Calculated properties

Q: What does r²SCAN+rVV10 give for C4H12AgNSe5 (Cc)?
A: The ∂Eg/∂p is -32.3 meV/GPa, the calculated volumetric deformation potential of the energy gap is 0.39 eV, the calculated V(∂Eg^dir/∂V) is 0.32 eV and the modulus of hydrostatic compression is 12.1 GPa.

Task: estimate the r²SCAN+rVV10 result for Ba3CeTh2As6 (C2/m).
Answer: number of electrons in occupied 5f states per Th atom 0.5, occupied Th 5f band center relative to the valence band maximum -0.74 eV, number of electrons in occupied 4s states per As atom 1.6, occupied As 4s band center relative to the valence band maximum -9.18 eV, number of electrons in occupied 4p states per As atom 4.2 and occupied As 4p band center relative to the valence band maximum -1.21 eV

Q: What does r2SCAN give for PbAsO2Cl (P212121)?
A: The average Bader charge of Pb is 1.42 e, the average Bader charge of As is 1.78 e, the average Bader charge of O is -1.24 e and the average Bader charge of Cl is -0.72 e.

Task: estimate the r2SCAN result for BaSrNp2O6 (Cmmm).
Answer: V/N 16.6 Å³ per atom

Q: What does HSE06 give for 2H-strontium nickelate (+1.5% uniaxial strain along [1-100]) (remark: doubtful)?
A: The effective mass of electrons is 1.30 m_0.

Q: What does r²SCAN+rVV10 give for Sn3SiO5 (Pnma)?
A: The calculated band-gap energy is 0.78 eV.

Q: What does r²SCANh give for Sr16Y7Bi8TiO48 (P1)?
A: The calculated band-gap energy is 1.03 eV.

Q: What does PBEsol give for MoGeSi (I4mm)?
A: The V/N is 14.0 Å³ per atom.

Q: What does r2SCAN give for silver niobium oxide (R-3)?
A: The energy separation ΔE to the next valence band is 0.00 eV.

Q: What does r2SCAN give for the 193Ir Mössbauer spectrum of La2Ru3IrGe4 (P-4m2)?
A: The chemical isomer shift of Ir relative to iridium metal is -0.45 mm/s.

Task: estimate the r2SCAN result for TiMnNiGa (F-43m).
Answer: number of electrons in occupied 4s states per Ga atom 1.2, occupied Ga 4s band center relative to the Fermi level -7.72 eV, number of electrons in occupied 4p states per Ga atom 2.9 and occupied Ga 4p band center relative to the Fermi level -3.53 eV

Q: What does r2SCAN give for LaZrIr2Zn (I-4m2)?
A: The formation energy is -0.75 eV/atom.

Q: What does r²SCAN+SOC give for Rb2AuBr5 (I4mm)?
A: The valence-band spin splitting is 8 meV, the α (VB spin splitting) is 0.24 eV Å and the magnitude of the conduction-band spin splitting is 9 meV.

Q: What does r2SCAN give for Zn_Co in CoCu7 (P4/mmm) (1 in 4)?
A: The N(E) within ~0.4 eV of EF is 0.333 states/eV per atom, the spin polarization near the Fermi level is -14.17 %, the M_tot per cell is 5.122 μ_B and the largest local spin magnetic moment μ_spin is 1.820 μ_B.

Q: What does PBEsol give for CaTiN2 (I-42d)?
A: The formation energy is -1.46 eV/atom.

Task: estimate the r2SCAN result for KNa2ThF8 (I-4m2).
Answer: average Bader charge of K 0.89 e, average Bader charge of Na 0.92 e, average Bader charge of Th 3.01 e and average Bader charge of F -0.72 e

Q: What does r²SCAN+U shifted to the HSE06 gap give for Zn9Mn3(PO4)8 (P-1)?
A: The refractive index for 589 nm light polarised at an angle of 51° to the b-axis is 1.64, the n at 589 nm along the indicatrix axis 37° from the crystallographic c axis is 1.67 and the refractive index for 589 nm light polarised at an angle of 31° to the a-axis is 1.67.

Task: estimate the r²SCAN+rVV10 result for RbPH (P1).
Answer: hole effective mass mh* at 16° from [100] 1.3 m_0, hole eff. mass (12° from [10−1]) 3.6 m_0 and effective hole mass at 4 degrees from the direction perpendicular to the a–c plane 8.0 m_0

Q: What does r2SCAN give for FePd7 (I4/mmm)?
A: The bulk modulus K is 185 GPa.

Q: What does r2SCAN give for Y7Pt2S2 (Imm2)?
A: The PDOS(EF) of yttrium 4d orbitals per eV per atom of Y is 0.90, the PDOS(EF) of platinum 5d orbitals per eV per atom of Pt is 0.14 and the PDOS(EF) of sulfur 3p orbitals per eV per atom of S is 0.050.

Q: What does r2SCAN give for the 119Sn Mössbauer resonance in ScPdSn2 (I4/mmm)?
A: The mean IS (vs. CaSnO3 or SnO2) is 2.13 mm/s.

Task: estimate the r²SCAN+U result for holmium cobaltite (Pnma).
Answer: single-crystal elastic constant C44 99.6 GPa, single-crystal elastic constant C55 143 GPa and single-crystal elastic constant C66 135 GPa

Task: estimate the r2SCAN result for Ta4Ru5Al (P4/mmm).
Answer: calculated band-gap energy 0.00 eV

Task: estimate the r²SCAN+rVV10 result for CuSn2As3 (0 1 0) (Cc) (As termination above CuSnAs).
Answer: E_surf 0.78 J m⁻²